First-principles data

At the DFT (r2SCAN) level, SrCa$_{2}$In$_{2}$N$_{4}$ (Cm) shows a total spin moment per formula unit of 0.00 μB.
According to DFT (r2SCAN), Pd2VAl (P4/mmm) has a total spin moment per formula unit of 0.00 μB.
According to DFT-PBE, VTaO4 (Cmmm) (remark: other calculations of this phase find no net moment) has a total spin moment per formula unit of 1.99 μB.
At the DFT (r2SCAN) level, Rh$_{5}$AgSn$_{2}$ (P4/mmm) shows a total spin moment per formula unit of 0.00 μB.
At the DFT (r2SCAN) level, CuMnS$_{2}$ (Cm) shows a total spin moment per formula unit of 0.00 μB.
According to DFT-PBEsol, MgMnCu4Zn2 (P4/mmm) has a total spin moment per formula unit of 0.00 μB.
At the DFT (r2SCAN) level, CaNi$_{2}$Sn (P6$_{3}$/mmc) shows a total spin moment per formula unit of 0.00 μB.
According to DFT (r2SCAN), Y$_{2}$ThS$_{4}$ (P4/mmm) has a total spin moment per formula unit of 0.00 μB.
According to r2SCAN+U, Cu$_{3}$NiO$_{6}$ (P1) (remark: the magnetic order is undecided) has a total spin moment per formula unit of 1.0 μB.
At the RPBE level, TaNi$_{3}$ (P2$_{1}$/m) shows a total spin moment per formula unit of 0.00 μB.
At the r2SCAN+rVV10 level, Cs$_{2}$Sr$_{3}$Ti$_{4}$O$_{11}$F$_{2}$ (Amm2) shows a total spin moment per formula unit of 0.00 μB.
According to r2SCAN+U, Ba$_{3}$Fe$_{6}$O$_{6}$(AsO$_{3}$)$_{2}$(AsO$_{4}$)$_{2}$ (P$\bar{1}$) (remark: the magnetic order is undecided) has a total spin moment per formula unit of 0.00 μB.